TaMoO₅ (C2/c) was studied in r²SCAN+U, where its shortest Mo–O bond length equals 1.86 Å and its shortest Ta–O bond length equals 1.93 Å.
Within DFT-r2SCAN, Ca₂LuSe₃ (P-3m1) is found to have a shortest Lu–Se bond length of 2.84 Å and a shortest Ca–Se bond length of 2.92 Å.
MnZnGe (I4/mmm) was studied in DFT-r2SCAN, where its shortest Zn–Ge bond length equals 2.50 Å and its shortest Mn–Ge bond length equals 2.59 Å.
CaAg₅Sn₂ (Immm) was studied in DFT-r2SCAN, where its shortest Ag–Sn bond length equals 2.72 Å and its shortest Ca–Sn bond length equals 3.30 Å.
RbYbInSe₃ (Cmcm) was studied in r²SCAN+rVV10, where its shortest In–Se bond length equals 2.55 Å, its shortest Yb–Se bond length equals 2.96 Å and its shortest Rb–Se bond length equals 3.47 Å.
Within DFT-r2SCAN, fluorite-type PtGa2 (Fm-3m) is found to have a shortest Pt–Ga bond length of 2.57 Å.
Within DFT-r2SCAN, CrPd₆Ag (P4/mmm) is found to have a shortest Cr–Pd bond length of 2.73 Å, a smallest palladium–palladium separation d_min of 2.73 Å and a shortest Pd–Ag bond length of 2.78 Å.
Within DFT-r2SCAN, CaMg₂ (P6₃/mmc) is found to have a smallest magnesium–magnesium separation d_min of 3.08 Å and a shortest Ca–Mg bond length of 3.61 Å.
Within DFT-r2SCAN, Ba₂CaF₈ (Cm) is found to have a smallest fluorine–fluorine separation d_min of 2.00 Å, a shortest Ca–F bond length of 2.24 Å and a shortest Ba–F bond length of 2.57 Å.
Within r²SCAN+U, NaCo2F6 (C2/m) is found to have a shortest Co–F bond length of 1.96 Å and a shortest Na–F bond length of 2.32 Å.
Mg2PtAl3 (P63/mmc) was studied in DFT-r2SCAN, where its shortest Pt–Al bond length equals 2.60 Å and its shortest Mg–Al bond length equals 3.04 Å.
Fe₂HfF₈ (I-42m) was studied in r²SCAN+U, where its shortest Fe–F bond length equals 2.00 Å and its shortest Hf–F bond length equals 2.01 Å.
Sr2Ag2Sn3 (C2/m) was studied in DFT-r2SCAN, where its shortest Ag–Sn bond length equals 2.88 Å and its shortest Sr–Ag bond length equals 3.29 Å.
Within r²SCAN+rVV10, Rb2HgSnBr6 (R-3) is found to have a shortest Hg–Br bond length of 2.80 Å, a shortest Sn–Br bond length of 2.89 Å and a shortest Rb–Br bond length of 3.45 Å.
MgMn₄O₈ (Pm) was studied in r²SCAN+U, where its shortest Mn–O bond length equals 1.86 Å and its shortest Mg–O bond length equals 1.94 Å.
Within r²SCAN+U, NiS₃O₉ (Cc) is found to have a shortest S–O bond length of 1.43 Å and a shortest Ni–O bond length of 2.00 Å.